At the PBEsol level, monoclinic Ta4Ni2S11O in #8 shows a unit cell volume (Z = 2) of 650.6 Å³ and a volume per atom of 18.07 Å³. According to r2SCAN+rVV10, orthorhombic tantalum tungsten molybdenum silicide (TaWMo2Si8) in #35 has a unit cell volume of 326.4 Å³ and a number of atoms in the cell of 24. At the r²SCAN level, LiMgAuSn in F-43m shows a unit cell volume (Z = 4) of 292.4 Å³. According to PET-OMAD-S (machine-learned potential), PbSi2CGe2 in P3m1 has a unit cell volume of 109.1 Å³ and a number of formula units Z of 1. According to MACE-MPA-0 (machine-learned potential), rhombohedral zirconium tantalum tungsten carbide (ZrTa2WC4) in #160 has a unit cell volume (hexagonal axes) of 272.8 Å³ and a number of formula units Z of 3. According to vdW-DF-cx+U, cubic cerium dioxide has a unit cell volume (Z = 4) of 162.4 Å³. According to PBEsol, rhombohedral intermetallic YTi2 in #166 has a unit cell volume (hexagonal axes) of 186.2 Å³ and a number of formula units Z of 3. According to PET-MAD-S 1.6+D3(BJ) (machine-learned potential), BiTaF8 in Cmmm has a unit cell volume (20 atoms) of 264.0 Å³. At the MACE-MPA-0 (machine-learned potential) level, cubic intermetallic MgRh2Al in #225 shows a unit cell volume of 228.8 Å³ and a number of formula units Z of 4. According to r²SCAN, Ga2PAs in P3m1 has a unit cell volume of 85.86 Å³, a number of formula units Z of 1 and a volume per atom of 21.46 Å³. According to LDA, HfZrSe3Te in Pm has a unit cell volume of 149.3 Å³ and a number of formula units Z of 1. According to r²SCAN, orthorhombic calcium magnesium phosphide (Ca2MgP2) in #26 has a unit cell volume (10 atoms) of 239.3 Å³.